Simulation summary

formula & space group & method & result \\
\hline
monoclinic ordered Sr$_{0.5}$Ca$_{0.5}$AuSb & Cm, no. 8 & PBEsol & unit cell volume (12 atoms) 319.8 Å³; volume per atom 26.65 Å³ \\
AlSbO2 & C2/m & TM & cell volume 101.6 Å³; number of formula units Z 2 \\
orthorhombic tantalum platinum selenide TaPtSe$_{5}$ & Cmcm, no. 63 & r2SCAN+rVV10 & volume of the unit cell 636.7 Å³; number of atoms in the cell 28 \\
trigonal Cs$_{2}$HfCl$_{6}$ (cesium hexachlorohafnate) & P$\bar{3}$m1, no. 164 & r2SCAN & unit cell volume (27 atoms) 858.1 Å³; volume per atom 31.78 Å³ \\
Ta4NbMo7 & I4/mmm & BEEF-vdW & volume of the conventional unit cell (Z = 2) 401.6 Å³ \\
monoclinic palladium copper telluride Pd$_{6}$CuTe & C2/m, no. 12 & r2SCAN & unit-cell volume 245.8 Å³; number of atoms in the cell 16 \\
tetragonal Al1 Au1 Cu1 In1 Te4 & I$\bar{4}$, no. 82 & PET-OMat-S (machine-learned potential) & volume of the unit cell (Z = 2) 496.4 Å³ \\
Y2Sc3AlN6 & C2/m & PBE & volume of the unit cell 291.3 Å³; number of formula units Z 2 \\
triclinic magnesium zinc indium selenide Mg$_{2}$ZnIn$_{2}$Se$_{6}$ & P1, no. 1 & PBEsol & cell volume V (Z = 1) 293.0 Å³ \\
orthorhombic As1 In3 N1 P1 & Imm2, no. 44 & SevenNet-0 (machine-learned potential) & unit-cell volume (Z = 2) 282.5 Å³ \\
3C-elemental silver & - & rev-vdW-DF2 & unit cell volume 69.08 Å³; number of atoms in the cell 4 \\
TaZnRhAl & F-43m & PBEsol & unit-cell volume (Z = 4) 236.5 Å³; volume per atom 14.78 Å³ \\